## Mo1 N2 (P6₃/mmc), at 300 kelvin
r²SCAN results
cubic anharmonic force as a percentage of the harmonic force at classical thermal displacements: 10
100 × τ_4ph⁻¹/τ_total⁻¹ for heat-carrying modes: 1
percent of lattice heat conduction due to interband phonon tunneling: 0.00

## Hf1 N2 Ti2 (Immm), at p = 5 GPa
HISS results
lowest zone-centre optic mode frequency (negative when imaginary): 160.3 1/cm